Simulation summary

Formula; Symmetry; Theory; Result
NbCr₂C₂N; #38; MACE-MPA-0 (machine-learned potential); "unit cell volume 111.0 Å³; number of formula units Z 2"
B2 TiOs; #221; r2SCAN+D3; unit cell volume (Z = 1) 28.86 Å³
Ru2AlP; P4/mmm; PET-MAD-S 1.6 (machine-learned potential); unit cell volume (Z = 1) 50.93 Å³
EuSnO₂S; #123; PBEsol; unit cell volume (5 atoms) 84.42 Å³
LiFeS2; P-3m1; LDA; "unit cell volume 53.33 Å³; number of atoms in the cell 4"
Rb₂W(O₂)₄; #14; r2SCAN+rVV10; "unit cell volume 681.1 Å³; number of atoms in the cell 44"
Ti₂NiCN₂; #156; PET-OMat-S (machine-learned potential); "unit cell volume 61.04 Å³; number of formula units Z 1"
SrSb2SnO6; R3; PBEsol; "unit cell volume (hexagonal axes) 509.5 Å³; number of atoms in the cell 30"
LiFeSi₂O₆ pyroxene; #15; PBE; "unit cell volume 439.2 Å³; number of formula units Z 4"
Ce-Pt-Sn compound CePtSn; #189; r2SCAN; "unit cell volume (9 atoms) 209.1 Å³; volume per atom 23.23 Å³"
Hf2PdH2; I4/mmm; SevenNet-0 (machine-learned potential); unit cell volume (10 atoms) 126.8 Å³
Sr₂Ca₂SiGeO₈; #5; rigid-ion Morse (force field); unit cell volume (28 atoms) 413.9 Å³